Simulation summary

DFT (PBEsol) run on tetragonal MgAu₂Sn (space group P4/mmm, tetragonal) finished: unit cell volume = 75.91 Å³, number of atoms in the cell = 4, volume per atom = 18.98 Å³
OFR2 run on cubic NiSn₂ (space group Fm-3m, cubic) finished: unit cell volume = 237.4 Å³, number of atoms in the cell = 12, volume per atom = 19.78 Å³
MACE-MPA-0 (machine-learned potential) run on monoclinic Ca₄Au₂O (space group P2₁/m, monoclinic) finished: unit cell volume = 374.3 Å³, number of formula units Z = 2, volume per atom = 26.74 Å³
r2SCAN meta-GGA run on orthorhombic perovskite SrNbO₃ finished: unit cell volume (Z = 4) = 261.6 Å³, volume per atom = 13.08 Å³
r2SCAN+U run on rhombohedral PbMgFe₂O₆ (space group R3, rhombohedral) finished: unit cell volume (hexagonal axes) = 333.3 Å³, number of formula units Z = 3
r2SCAN meta-GGA run on monoclinic Ca₄YO(BO₃)₃ (space group Cm, monoclinic) finished: unit cell volume (36 atoms) = 445.3 Å³
LAK run on Bi2Ru2O7 (space group Fd-3m) finished: unit cell volume (88 atoms) = 1128 Å³, volume per atom = 12.82 Å³
r2SCAN meta-GGA run on orthorhombic NiInO₃ (space group Pnma, orthorhombic) finished: unit cell volume = 201.0 Å³, number of formula units Z = 4